Y6Co4NiPd in I4/mmm, -2.4% uniaxial strain along [100] / DFT-PBEsol / DOS near E_F (about ±0.4 eV) 0.626 states/eV per atom / spin polarization near the Fermi level -4.60 % / largest on-site spin moment 0.588 μB / energy difference ΔE with respect to the unstrained lattice 3.319 meV per atom / uniaxial stress (tension positive) -2.067 GPa